With PET-OMat-S (machine-learned potential), we obtain for CuAgCdSnSe<sub>4</sub> in C2 a unit cell volume of 432.6 Å³ and a number of formula units Z of 2.

Calculations on MnRhGa2 in P4/mmm with r²SCAN yield a volume of the conventional unit cell (4 atoms) of 55.08 Å³.

Calculations on ZrPt6Al in P4/mmm with MACE-MPA-0 (machine-learned potential) yield a unit cell volume of 126.7 Å³ and a number of atoms in the cell of 8.

Calculations on Ag4TeSeS6 in Cm with r²SCAN yield a volume of the conventional unit cell of 558.0 Å³ and a number of formula units Z of 2.

Calculations on Fe<sub>3</sub>Ge<sub>2</sub>Si in P6/mmm with r²SCAN yield a volume of the unit cell of 84.72 Å³ and a number of atoms in the cell of 6.

Calculations on intermetallic InCuSn<sub>8</sub> in C222 with PET-OMat-S (machine-learned potential) yield a volume of the conventional unit cell (20 atoms) of 536.1 Å³ and a volume per atom of 26.81 Å³.

With r²SCAN, we obtain for Si<sub>2</sub>O(PO<sub>4</sub>)<sub>2</sub> in P-1 a conventional cell volume (Z = 1) of 140.1 Å³.

With DFT-LDA, we obtain for In<sub>7</sub>P<sub>2</sub>As<sub>5</sub> in R3m a cell volume V (hexagonal axes, Z = 3) of 1127 Å³.

With r²SCAN, we obtain for intermetallic Hf<sub>2</sub>Mn<sub>3</sub>Co in P6<sub>3</sub>/mmc a cell volume V of 184.9 Å³ and a number of formula units Z of 2.

With GFN1-xTB (tight binding), we obtain for HfZr3S8 in P1 a cell volume V of 254.1 Å³ and a number of atoms in the cell of 12.

With GGA-PBEsol, we obtain for In<sub>3</sub>NPAs in P3m1 a unit cell volume of 136.3 Å³ and a number of formula units Z of 1.

With GGA-PBEsol, we obtain for ordered In<sub>0.25</sub>Al<sub>0.75</sub>As<sub>0.25</sub>Sb<sub>0.75</sub> in Pmm2 a unit cell volume of 230.5 Å³, a number of atoms in the cell of 8 and a volume per atom of 28.82 Å³.

Calculations on Ru3Pt2Ni in P4/mmm with HSE yield a conventional cell volume of 80.21 Å³ and a number of atoms in the cell of 6.

Calculations on NbAu4 in I4/mmm with r²SCAN yield a volume of the conventional unit cell (Z = 2) of 175.1 Å³.

With MACE-MPA-0 (machine-learned potential), we obtain for intermetallic BaZn in P4/mmm a cell volume V of 69.14 Å³ and a number of atoms in the cell of 2.

Calculations on Rb<sub>3</sub>TlCr<sub>2</sub>O<sub>8</sub> (rubidium thallium chromium oxide) in P-3m1 with r²SCAN yield a cell volume (Z = 1) of 265.6 Å³ and a volume per atom of 18.97 Å³.

With revPBE+D3(BJ), we obtain for Sn3Ge3P8 in R3 a cell volume V (hexagonal axes, 42 atoms) of 844.1 Å³.

Calculations on B<sub>2</sub>Se<sub>2</sub>ClF in Amm2 with r2SCAN+D3(BJ) yield a unit cell volume of 556.7 Å³ and a number of formula units Z of 4.

With r²SCAN, we obtain for TiTaMoSi6 in P2 a cell volume (Z = 1) of 125.2 Å³ and a volume per atom of 13.91 Å³.

With r²SCAN, we obtain for intermetallic TiAgZnCd in P4mm a conventional cell volume of 67.81 Å³ and a number of atoms in the cell of 4.

Calculations on rock-salt CaSe in Fm-3m with GGA-PBEsol yield a volume of the unit cell (8 atoms) of 201.9 Å³.

With r2SCAN+rVV10, we obtain for SnCF8 in P-421m a cell volume of 1012 Å³, a number of formula units Z of 8 and a volume per atom of 12.65 Å³.

Calculations on Ti<sub>2</sub>PbO<sub>2</sub> (titanium lead oxide) in I4/mmm with HSE (remark: doubtful: the cell isn't fully relaxed) yield a unit cell volume (10 atoms) of 157.5 Å³.

Calculations on Mg2Ge4S3Se3 in Cm with PET-OMAD-S (machine-learned potential) yield a unit cell volume (24 atoms) of 481.1 Å³.